We ran r2SCANh, of the electrons alone, at long wavelengths on Ga2SrS4 (space group Fddd) and found that its optical birefringence is 0.205 and its refractive index n is 2.159. In experiments on Bi2O5Te (Aem2), the refractive index is 2.46 (smirnite, at 589 nm, greatest principal value). We ran PBE0, of the electrons alone, at long wavelengths on smirnite (Bi2O5Te) and found that its optical birefringence is 0.069 and its refractive index n is 2.137.